First-principles data

At the r²SCAN level, tetragonal Si(CN2)2 (P-4n2, #118) shows a ΔH_f of -0.22 eV per atom.
According to r2SCAN+U, monoclinic Li4Fe3O7 (C2, #5) has a maximum on-site magnetic moment of 3.69 μ_B, a saturation magnetisation μ_0M_s of 0.00 T and an energy of the lowest non-ferromagnetic order relative to the ferromagnetic state of -221 meV per magnetic atom.